DFT results

formula & space group & theory & unit-cell volume [Å³] & number of formula units Z & volume per atom [Å³] \\
\hline
Sc6Al2CN & No. 225 & r²SCAN & 705.7 & 4 & 17.64 \\